Calculations on tetragonal La2NiGa7 (I4_1md) with DFT-r2SCAN yield a unscreened plasma energy of free electrons of 3.57 eV, a least unscreened plasma energy over polarisations of 3.38 eV, a lowest plasmon of 13.65 eV, a sunlight absorbed by an opaque piece of 38 %, a daylight through a 10 nm film of 18 % and a width of hyperbolic range of 0.00 eV.

With DFT-r2SCAN, we obtain for Fe2Rh3Pd (P4/mmm) a unscreened plasma energy of free electrons of 5.28 eV, a least unscreened plasma energy over polarisations of 4.12 eV, a lowest plasmon of 8.57 eV, a plasmonic quality −ε1/ε2 at 633 nm of 0.17, a sunlight absorbed by an opaque piece of 35 % and a daylight through a 10 nm film of 16 %.